Calculated properties

## NiFe2Se4, (001) film, about 10 Å thick
r2SCAN results
remark: doubtful
magnetic moment: 0.65 μB per atom

## Tl2NbV5O16 (space group P21/m)
r2SCAN results
magnetic moment: 0.00 μB per atom

## tetragonal K4VS4 (space group P42/nmc, #137)
r2SCAN+rVV10 results
magnetic moment: 0.11 μB per atom

## rhombohedral LaFeCo2 (space group R-3m, #166)
optPBE-vdW results
magnetic moment: 0.88 μB per atom

## cubic Ta4Ni2C (space group Fd-3m, #227)
r2SCAN results
magnetic moment: 0.00 μB per atom

## monoclinic Ba8Ag2Ga (space group Cm, #8)
r2SCAN results
magnetic moment: 0.03 μB per atom

## trigonal ZnCr5S6 (space group P-31m, #162)
r2SCAN results
remark: the magnetic order is undecided
magnetic moment: 0.34 μB per atom

## Fe5PtCoNi3 (space group P4mm)
MGGAC results
magnetic moment: 1.88 μB per atom